First-principles data

Q: What does r²SCAN+U+rVV10 give for rhombohedral Fr$_2$VI$_6$ (R$\bar{3}$m, #166)?
A: The magnetic moment is 0.15 μB per atom.

Task: estimate the PET-OMat-S (machine-learned potential) result for orthorhombic SrPtH$_4$ (Immm, #71) (under +2.25% shear between [001] and [100]).
Answer: strain energy 0.227 meV atom⁻¹ and shear stress 0.235 GPa

Q: What does r²SCAN+U give for MnSO4 (C2/c)?
A: The electric field gradient V$_{zz}$ at Mn is 12.8 ×10²¹ V/m², the EFG asymmetry (Mn) is 0.03, the unsigned quadrupole coupling constant (QCC) of Mn is 102 MHz, the highest-frequency Mn NQR line is 30.7 MHz, the electric field gradient V$_{zz}$ at S is -0.92 ×10²¹ V/m² and the EFG asymmetry (S) is 0.86.

Task: estimate the r2SCAN result for cubic LaYZnAl (F$\bar{4}$3m, #216).
Answer: shortest La–Al bond length 3.20 Å, shortest La–Zn bond length 3.20 Å and shortest Y–Zn bond length 3.20 Å

Task: estimate the r²SCAN+rVV10 result for trigonal Pd$_3$As$_2$S$_8$ (P$\bar{3}$m1, #164) (for T = 300 K).
Answer: a-axis lattice thermal conductivity 2.4 W m-1 K-1, κ$_{ph}$ ∥ b 2.4 W m-1 K-1 and lattice thermal conductivity along [001] 2.0 W m-1 K-1

Task: estimate the r²SCAN with HSE06 band edges result for a Bi$_{Pb}$ center in monoclinic Pb$_3$GeO$_5$ (P2$_1$, #4) (Wyckoff 2a (0.48, 0.25, 0.05), at the chemical potential limit that most favors the defect).
Answer: E$_f$(q = +1, E$_F$ = E$_{VBM}$) -1.73 eV, E$_f$(q = 0, E$_F$ = E$_{VBM}$) 1.14 eV and E$_f$(q = -1, E$_F$ = E$_{VBM}$) 4.23 eV

Q: What does r2SCAN give for monoclinic ordered Cu$_2$HgSi$_{0.5}$Ge$_{0.5}$S$_4$ (Pm, #6)?
A: The mass density is 5.373 g/cm^3, the average nearest-neighbor distance is 2.263 Å, the lattice parameter along the a axis is 6.290 Å, the b-axis lattice constant is 7.658 Å, the length of lattice vector c is 6.496 Å and the conventional unit cell angle β is 90.06 deg.

Task: estimate the r2SCAN result for hexagonal Zr$_5$Bi$_3$S (P6$_3$/mcm, #193).
Answer: mean atomic volume 22.1 Å3/atom

Task: estimate the r2SCAN result for La2O (P4/mmm).
Answer: formation energy -2.01 eV/atom

Task: estimate the r²SCAN, of the electrons alone, at long wavelengths result for AgReO4 (I41/a).
Answer: double refraction 0.003 and refractive index (RI) 2.068

Q: What does r2SCAN give for trigonal BaZnO$_2$ (P3$_1$21, #152)?
A: The elastic shear modulus is 37 GPa and the Young's modulus of elasticity is 97 GPa.

Task: estimate the PBE0 result for the Si$_{Hf}$–Ti$_{Hf}$ center in orthorhombic HfO$_2$ (Pca2$_1$, #29) (remark: Si_Hf–Ti_Hf(-4) may not be converged).
Answer: E$_{bind}$ (isolated defects minus complex) for Si$_{Hf}$′′ + Ti$_{Hf}$′′ ⇌ (Si$_{Hf}$–Ti$_{Hf}$)′′′′ -0.34 eV

Q: What does r2SCAN give for La4SeS2 (R-3m)?
A: The magnetic moment is 0.00 μB per atom.

Q: What does r²SCAN+U give for orthorhombic ordered Ba$_{0.5}$Sr$_{0.5}$Y$_2$CuO$_5$ (Pmc2$_1$, #26)?
A: The formation energy is -3.06 eV/atom.

Q: What does r²SCAN+U give for rhombohedral AlCrV$_2$O$_6$ (R3, #146)?
A: The root-mean-square displacement of oxygen along the c axis at 298 K is 0.070 Å and the rms displacement of O perpendicular to c at 298 K is 0.064 Å.

Task: estimate the r²SCAN with HSE06 band edges result for an Al$_{Zn}$ center in trigonal ordered Mg$_{0.2}$Zn$_{0.8}$S (P3m1, #156) (1b site at fractional coordinates 1/3, 2/3, 0.7, optimal growth conditions for forming this defect).
Answer: defect formation enthalpy with the Fermi energy at midgap -0.31 eV

Q: What does HSE06 give for orthorhombic CdBe$_3$S$_3$Se (Pmm2, #25)?
A: The lowest ω$_{opt}$(Γ) (< 0 if imaginary) is 70.69 cm^-1.

Task: estimate the r2SCAN result for cubic Yb$_4$MgPd (F$\bar{4}$3m, #216).
Answer: unsigned quadrupole coupling constant (QCC) of Pd 105 MHz and highest-frequency Pd NQR line 31.6 MHz

Task: estimate the r²SCAN + SOC result for BaCrSe2F (P21/m).
Answer: spin magnetization μ₀M 0.30 T

Q: What does r2SCAN give for tetragonal Zr$_3$ZnAl$_2$ (P4/mmm, #123)?
A: The average atomic basin volume of zirconium from Bader analysis is 17.4 Å^3, the average atomic basin volume of zinc from Bader analysis is 19.7 Å^3 and the average atomic basin volume of aluminum from Bader analysis is 20.8 Å^3.

Q: What does r2SCAN give for monoclinic Cd$_2$MnS$_3$ (Cm, #8)?
A: The Cd 4d electron count per atom (filled states) is 10, the centroid of the occupied Cd 4d PDOS (E$_{VBM}$ = 0) is -7.79 eV, the Mn 3d electron count per atom (filled states) is 5.3, the centroid of the occupied Mn 3d PDOS (E$_{VBM}$ = 0) is -2.22 eV, the S 3p electron count per atom (filled states) is 5.2 and the centroid of the occupied S 3p PDOS (E$_{VBM}$ = 0) is -2.38 eV.

Task: estimate the r²SCANh, of the electrons alone, at long wavelengths result for defect pyrochlore TlNbO$_3$.
Answer: double refraction 0.000 and refractive index (RI) 2.558

Task: estimate the r2SCAN result for a Va$_{Ni}^{×}$ center in hexagonal Ba$_2$NiCuP$_2$ (P$\bar{6}$m2, #187) (in the nickel-rich limit).
Answer: defect formation energy 0.21 eV

Q: What does r²SCAN+U+rVV10 give for monoclinic MnIBr (P2$_1$/c, #14)?
A: The unsigned quadrupole coupling constant (QCC) of I is 29.5 MHz, the highest-frequency I NQR line is 8.06 MHz, the electric field gradient V$_{zz}$ at Br is -4.95 ×10²¹ V/m², the EFG asymmetry (Br) is 0.26, the unsigned quadrupole coupling constant (QCC) of Br is 36.9 MHz and the highest-frequency Br NQR line is 18.7 MHz.

Task: estimate the rMS-RPBEl result for Pt2AgCuAl6 (P3m1) (remark: doubtful: it includes the strain energy of another functional's geometry).
Answer: formation energy -0.58 eV/atom

Q: What does PBEsol give for a (10$\bar{1}$4)-oriented surface of rhombohedral AcCoNi$_2$ (R$\bar{3}$m, #166)?
A: The γ$_{surf}$ is 1.40 J/m².

Task: estimate the r²SCAN + SOC result for orthorhombic NaB$_{13}$C$_2$ (Imma, #74).
Answer: r2SCAN gap with SOC 2.75 eV

Q: What does GW (G₀W₀@r²SCAN) give for monoclinic Bi$_2$O$_2$Se (C2/c, #15)?
A: The calculated minimum direct band gap is 1.98 eV, the renormalisation factor Z at the valence-band maximum is 0.75, the spectral weight of the quasiparticle peak at the CBM is 0.80, the bandgap calculated with spin–orbit coupling (SOC) is 1.53 eV and the calculated SOC-corrected minimum direct gap is 1.79 eV.

Task: estimate the r2SCAN result for monoclinic Nb$_6$RuIr$_5$ (C2/m, #12).
Answer: imaginary part of the interband dielectric function at 3 eV 27 and imaginary part of the interband dielectric function at 5 eV 14

Task: estimate the optB88-vdW result for triclinic C$_{14}$H$_{20}$MnN$_2$S$_{10}$ (P$\bar{1}$, #2).
Answer: mean atomic volume 12.5 Å3/atom

Q: What does r2SCAN give for Sr2CuO2Br (R-3m)?
A: The unsigned quadrupole coupling constant (QCC) of Cu is 53.7 MHz, the highest-frequency Cu NQR line is 26.9 MHz, the electric field gradient V$_{zz}$ at O is 5.55 ×10²¹ V/m², the EFG asymmetry (O) is 0.00, the unsigned quadrupole coupling constant (QCC) of O is 3.43 MHz and the highest-frequency O NQR line is 1.03 MHz.

Q: What does GW (G₀W₀@r²SCAN) give for tetragonal ordered Rb$_2$Se$_{0.5}$Te$_{0.5}$ (P4/mmm, #123)?
A: The calculated minimum vertical band gap is 3.481 eV.